DFT results

When Hf₄Sb₃AsBi₄ (I4mm, #107) is calculated with optB88-vdW, the unit cell volume (24 atoms) is 640.6 Å³.

When CsNaTiS3 (C2/c) is calculated with r2SCAN+rVV10, the unit-cell volume is 625.7 Å³, the number of atoms in the cell is 24 and the volume per atom is 26.07 Å³.

We ran r²SCAN on Ni₂AgS₄ (P2/m, #10) and found that its unit cell volume (Z = 2) is 238.8 Å³ and its volume per atom is 17.06 Å³.

When Li2SrSiS4 (I-42m) is calculated with GGA-PBEsol, the cell volume V is 317.6 Å³, the number of formula units Z is 2 and the volume per atom is 19.85 Å³.

We ran LDA on Pb₂NbSnO₆ (P4/mmm, #123) and found that its unit-cell volume is 134.3 Å³ and its number of formula units Z is 1.

We ran r²SCAN on LaPdAgSn₂ (P4/nmm, #129) and found that its volume of the unit cell (Z = 2) is 235.6 Å³.

We ran r²SCAN on Sr₅Cd₃ (I4/mcm, #140) and found that its cell volume V is 1262 Å³ and its number of formula units Z is 4.

We ran MACE-MPA-0 (machine-learned potential) on CaLaAl2O6 (Fm-3m) and found that its volume of the conventional unit cell (Z = 4) is 436.2 Å³.

When LaOsSi3 (I4mm) is calculated with HSEsol+SOC, the conventional cell volume is 178.4 Å³, the number of atoms in the cell is 10 and the volume per atom is 17.84 Å³.

We ran r2SCAN+rVV10 on Cu2HgSiTe3S (Cm) and found that its unit-cell volume is 403.8 Å³ and its number of formula units Z is 2.

We ran GGA-PBEsol on NiAg2CuSn4 (C2/m) and found that its cell volume V (16 atoms) is 316.8 Å³ and its volume per atom is 19.80 Å³.

We ran PBE+D3 on ZnHg3S4 (P-43m) and found that its cell volume is 192.7 Å³ and its number of atoms in the cell is 8.

When ScMoO₄F (C2/c, #15) is calculated with HSE, the unit cell volume is 470.7 Å³ and the number of atoms in the cell is 28.

When Tl₂MnSnI₆ (R3, #146) is calculated with r2SCAN+U+rVV10, the unit cell volume (hexagonal axes) is 1201 Å³ and the number of formula units Z is 3.

When BaAg2ZrSe4 (P2) is calculated with r²SCAN, the cell volume is 251.7 Å³ and the number of atoms in the cell is 8.

We ran r²SCAN on MgFe₂O₃ (C2/m, #12) (remark: not the ground state) and found that its cell volume is 116.1 Å³ and its number of atoms in the cell is 12.

When La2TiPd3Ge4 (P-4m2) is calculated with r²SCAN, the cell volume is 198.0 Å³, the number of atoms in the cell is 10 and the volume per atom is 19.80 Å³.

We ran r²SCAN on BaPdGe (P2₁3, #198) and found that its unit cell volume (12 atoms) is 315.4 Å³.

We ran GGA-PBEsol on BaAg2 (P6/mmm) and found that its conventional cell volume (Z = 1) is 84.80 Å³.

We ran GGA-PBE on Sc₃InN₄ (C2/c, #15) and found that its cell volume V (32 atoms) is 381.3 Å³.

When LiBaLaTe₃ (Cmcm, #63) is calculated with r2SCAN+rVV10, the volume of the unit cell is 826.8 Å³ and the number of atoms in the cell is 24.

When MgTiRhTl (F-43m, #216) is calculated with r²SCAN, the cell volume V (Z = 4) is 271.8 Å³.

When ZrPd₅In (P4/mmm, #123) is calculated with SG4, the cell volume V (7 atoms) is 119.1 Å³.

We ran GGA-PBEsol on RhPdBe₂ (Fm-3m, #225) and found that its unit cell volume is 169.9 Å³ and its number of atoms in the cell is 16.